Simulation summary

Q: What does r2SCAN with HSE06 band edges give for a Si-site vacancy (V(Si)) in monoclinic ordered TiPtSn0.5Si0.5 (space group Pm, monoclinic) (Wyckoff site 1a, x = 0.25, y = 0, z = 0.24) (remark: further charges may be stable)?
A: The no. of unpaired e⁻ (charge +1) is 1, the no. of unpaired e⁻ (charge 0) is 2, the no. of unpaired e⁻ (charge -3) is 1 and the no. of unpaired e⁻ (charge -4) is 0.00.

Q: What does r2SCAN+SOC give for α-PbO (space group P4/nmm, tetragonal)?
A: The a-axis Seebeck coefficient αa (undoped, T = 900 K) is -629 μV/K and the Seebeck tensor component Scc at 900 K without doping is -328 μV/K.

Q: What does HSE06 give for monoclinic Na2CaPuBr8 (space group P2/m, monoclinic)?
A: The theoretical lowest direct bandgap is 1.37 eV.

Q: What does rSCAN give for orthorhombic Ba2Zn3Sn (space group Pmm2, orthorhombic) (remark: doubtful: it includes the strain energy of another functional's geometry)?
A: The E_f is -0.36 eV/atom.

Q: What does r2SCAN give for orthorhombic Ti3AlC (space group Cmcm, orthorhombic) (remark: metallic, and in good metals electrons carry most of the heat)?
A: The ratio of bulk modulus to shear modulus is 1.37, the longitudinal wave speed cL is 8.35 km/s, the transverse sound velocity is 5.08 km/s, the average acoustic velocity is 5.61 km/s, the Debye temperature TD is 687 K and the κph,min is 1.7 W/(m·K).

Q: What does r2SCAN+rVV10 give for tetragonal ordered BeSn0.5Si0.5As2 (space group I-4, tetragonal)?
A: The area fraction of {001} facets in the Wulff shape is 0.8 %.

Task: estimate the r2SCAN result for orthorhombic CuPdPtSe4 (space group Imma, orthorhombic).
Answer: E_f -0.34 eV/atom

Q: What does r2SCAN+rVV10 give for orthorhombic Ba3Pd (space group Imm2, orthorhombic)?
A: The E_f is -0.24 eV/atom.

Q: What does r2SCAN+rVV10 with HSE06 band edges give for MgI2(0001) (P-3m1) on top of RuGa2(001) (Fddd)?
A: The band offset VBM(MgI2) − VBM(RuGa2) is -3.04 eV and the band offset CBM(MgI2) − CBM(RuGa2) is 0.506 eV.

Task: estimate the HSE06 result for rhombohedral SrClBr (space group R-3m, rhombohedral) ((11-20) plane strained biaxially by -1%).
Answer: theoretical minimum direct energy gap 6.135 eV

Task: estimate the r2SCAN result for orthorhombic UMo2O8 (space group Pban, orthorhombic).
Answer: max. atomic moment 0.90 μ_B, μ_0M_s 0.00 T and magnetic energy difference ΔE = E_other − EFM (lowest-energy other order) -11 meV per magnetic atom

Task: estimate the r2SCAN result for the (112) surface of Zr2AlSi2 (space group Immm).
Answer: WF 4.22 eV

Q: What does r2SCAN give for tetragonal Ca3ScGa4 (space group P4/mmm, tetragonal)?
A: The C11 is 67.0 GPa, the C12 is 39.7 GPa, the C13 is 41.4 GPa, the C33 is 65.7 GPa, the C44 is 50.1 GPa and the C66 is 52.8 GPa.

Q: What does r2SCAN give for Cu3Te2S2 (space group C2/m)?
A: The Cu 3d partial density of states at the Fermi level per eV per Cu atom is 0.42, the Te 5s partial density of states at the Fermi level per eV per Te atom is 0.015, the Te 5p partial density of states at the Fermi level per eV per Te atom is 0.34 and the S 3p partial density of states at the Fermi level per eV per S atom is 0.70.

Task: estimate the MACE-MPA-0 (machine-learned potential) result for tetragonal Cu2SiSe4 (space group I-42m, tetragonal).
Answer: V/N 22.8 Å3/atom

Q: What does r2SCAN give for the (110) face of tetragonal ordered CuIn0.5Ga0.5S2 (space group I-4, tetragonal) (S-terminated, with CuGa beneath, from the bulk band edges)?
A: The E_vac − E_VBM is 5.33 eV.

Q: What does r2SCAN with HSE06 band edges give for the H interstitial (H(i)) in monoclinic BiCdS2Br (space group C2/m, monoclinic) (Δμ at the growth limit of lowest defect ΔHf) (remark: further charges may be stable)?
A: The formation energy ΔEf with the Fermi level at the center of the bandgap is 1.01 eV.

Q: What does PET-MAD-S 1.6 (machine-learned potential) give for trigonal CsMgIrCl6 (space group P312, trigonal)?
A: The elastic stiffness c44 is 7.94 GPa, the VRH Poisson's ratio is 0.297, the longitudinal acoustic velocity (polycrystalline average) is 3.075 km/s, the transverse acoustic velocity vT in polycrystalline form is 1.651 km/s and the elastic Debye temperature θD is 176.4 K.

Q: What does r2SCAN+rVV10 with HSE06 band edges give for Te vacancy in MgCdTe2 (space group I-42d) (in the growth that favours it most) (remark: further charges may be stable)?
A: The formation energy ΔEf with the Fermi level at the center of the bandgap is 2.15 eV.

Q: What does r2SCAN+rVV10 with HSE06 band edges give for a La-on-Sr substitution (La(Sr)) in orthorhombic Sr2MgSb2 (space group Cmc21, orthorhombic) (Wyckoff site 4a, x = 0, y = 0.03, z = 0)?
A: The donor level (+1/0) above Ev is 1.34 eV and the donor level (+1/0) below Ec is 0.02 eV.

Q: What does r2SCAN+U give for rhombohedral MgMn2SnO6 (space group R3, rhombohedral)?
A: The μ_0M_s is 0.86 T.

Task: estimate the r2SCAN result for orthorhombic MgZrZnAl (space group Pmmm, orthorhombic).
Answer: C11 149 GPa, C12 70.3 GPa, C13 65.0 GPa, C22 162 GPa, C23 34.3 GPa and C33 153 GPa

Q: What does HSE06+SOC give for electrons in Cd2BeO3 (space group Cmc21)?
A: The absolute Seebeck coefficient S(T = 600 K) at doping level N = 1e+18 cm⁻³ is -426 μV/K, the absolute Seebeck coefficient S(T = 600 K) at doping level N = 1e+19 cm⁻³ is -234 μV/K and the absolute Seebeck coefficient S(T = 600 K) at doping level N = 1e+20 cm⁻³ is -83 μV/K.

Task: estimate the SevenNet-l3i5 (machine-learned potential) result for monoclinic Ru2RhNi (space group P2/m, monoclinic).
Answer: lowest optical-branch frequency at the BZ center (negative for an imaginary mode) 46.77 cm-1